NaRe$_{2}$O$_{2}$Cl$_{6}$ [Immm, no. 71]; r2SCAN+rVV10; width of hyperbolic range: 2.02 eV; mean interband ε2 from 800 to 2500 nm: 1.0
Zr$_{3}$S$_{2}$Se$_{4}$ [P$\bar{3}$m1, no. 164], +2% biaxial strain in the (0001) plane; HSE06+D3(BJ); theoretical band gap: 0.9 eV
Cs$_{2}$RbCa$_{2}$Cl$_{7}$ [I4/mmm, no. 139]; r2SCAN+rVV10; electron density of states mass: 0.45 m_e; effective density of conduction states at 300 K: 7.6e+18 per cm³; distance to the next conduction band: 0.25 eV; hole mass: 6.2 m_e; hole density of states mass: 11 m_e; effective density of valence states at 300 K: 9.2e+20 per cm³
CaCuF$_{5}$ [P2$_{1}$/c, no. 14]; r2SCAN shifted to the HSE06 gap; refractive index at long wavelengths: 1.61; electronic permittivity: 2.60; refractive index at 589 nm: 1.66; birefringence at long wavelengths: 0.100; birefringence at 589 nm: 0.135; Abbe number: 17
a-Al$_{0.4}$O$_{0.6}$, P incorporated on the O site (P$_{\mathrm{O}}$); HSE06 (remark: this method missed its lab check; a learned potential made the glass); standard deviation over sites of the vertical level above valence band (charge 0 to +1): 0.16 eV; standard deviation over sites of the vertical level above valence band (charge 0 to -1): 0.20 eV; standard deviation over sites of the vertical level above valence band (charge -1 to 0): 0.32 eV
a-Si$_{0.77}$N$_{0.23}$ (density 2.402 g/cm³); r2SCAN with HSE06's shift (remark: a learned potential made the glass; this method failed a lab check: refractive index); refractive index at 633 nm: 3.557
Rh6Zn5Si [Immm]; r2SCAN; resistivity times mean free path along worst axis: 11.0 ×10⁻¹⁶ Ω m²
Tl$_{4}$UO$_{2}$(CO$_{3}$)$_{3}$ [C2/c, no. 15]; HSE06; theoretical least direct gap: 3.48 eV; theoretical band gap with spin-orbit coupling: 3.30 eV; theoretical least direct gap with spin-orbit coupling: 3.30 eV
matlockite-type PbBrF; r2SCAN; shear modulus: 17.1 GPa; Young's modulus: 44.7 GPa; Poisson ratio: 0.31; density: 7.52 g/cm³; hydrostatic bulk modulus: 32.8 GPa; universal anisotropy index: 1.9
KLuP2O7 [P21/c]; r2SCAN; electrons per atom (filled shells, K 3p): 6.0; band centre from the valence band top (filled shells, K 3p): -11.28 eV; electrons per atom (filled shells, Lu 5d): 1.2; band centre from the valence band top (filled shells, Lu 5d): -3.43 eV; electrons per atom (filled shells, Lu 4f): 14; band centre from the valence band top (filled shells, Lu 4f): -1.28 eV
HfSi$_{2}$O$_{6}$ [C2/c, no. 15]; r2SCAN; electronic permittivity: 2.93; lowest optical vibration at Γ: 95 cm⁻¹; highest vibration at Γ, with the longitudinal shift: 1195 cm⁻¹
SrIr$_{2}$In$_{8}$ [Pbam, no. 55]; r2SCAN; volume: 23 Å³/atom
Sr$_{2}$Pd$_{3}$CuGe$_{4}$ [P$\bar{4}$m2, no. 115]; r2SCAN; states at the Fermi level: 0.44 per eV per atom
FrTl$_{2}$NbS$_{4}$ [I$\bar{4}$2m, no. 121]; PBEsol; formation energy: -0.8 eV/atom
EuMg$_{3}$SiN$_{4}$ [I4$_{1}$/a, no. 88]; r2SCAN; electron density of states mass: 0.46 m_e; effective density of conduction states at 300 K: 7.8e+18 per cm³; distance to the next conduction band of its spin: 0.00 eV; distance to the conduction bottom of the other spin: 0.24 eV; hole density of states mass: 19 m_e; effective density of valence states at 300 K: 2.1e+21 per cm³
Pb [Im-3m]; r2SCAN; absorption of a small sphere in water (400 to 700 nm): 11 μm²/μm³; absorption of a small sphere in water (700 to 1350 nm): 1.8 μm²/μm³